Computed values

At the HSE06 level, BaW2O6 (space group Cmcm) shows a magnetic moment of 0.98 μB per formula unit.
According to r²SCAN+rVV10, Sr3Pu2O7 (space group Cmc2_1, no. 36) (remark: the magnetic order is undecided) has a magnetic moment of 8.00 μB per formula unit.
According to r²SCAN, C15 GdRh2 has a magnetic moment of 7.03 μB per formula unit.
According to rev-vdW-DF2, PbSe (space group Cmcm, no. 63) has a magnetic moment of 0.00 μB per formula unit.
At the r²SCAN+rVV10 level, CoRhZrTe6 (space group C2/m, no. 12) shows a magnetic moment of 0.00 μB per formula unit.
At the r²SCAN level, hilgardite-1A (Ca2B5O9Cl·H2O) (space group P1, no. 1) shows a magnetic moment of 0.00 μB per formula unit.
At the r²SCAN+U level, Ca2FeCrO5 (space group Pnma, no. 62) shows a magnetic moment of 0.00 μB per formula unit.
According to rMS-RPBEl, CeCo2Ge2 (space group I4/mmm, no. 139) has a magnetic moment of 1.1 μB per formula unit.
At the r²SCAN level, Ti3Sb (space group Pmmn, no. 59) shows a magnetic moment of 0.00 μB per formula unit.
According to OFR2, rocksalt NpAs has a magnetic moment of 3.79 μB per formula unit.
According to r²SCAN, La2CuInO6 (space group P21/c) has a magnetic moment of 0.00 μB per formula unit.
According to r²SCAN, Pd8AuTe2 (space group Pnma, no. 62) has a magnetic moment of 0.00 μB per formula unit.
At the r²SCAN level, Rh2CoAl (space group P4/mmm, no. 123) shows a magnetic moment of 3.13 μB per formula unit.
According to r²SCAN, Li2Ni3Si4 (space group P-3m1, no. 164) has a magnetic moment of 0.00 μB per formula unit.
According to r²SCAN, MoPd5Zn4 (space group P4/mmm) has a magnetic moment of 0.00 μB per formula unit.
At the PBEsol level, Eu2Pt (space group Fm-3m, no. 225) (remark: another spin order may be lower) shows a magnetic moment of 13.98 μB per formula unit.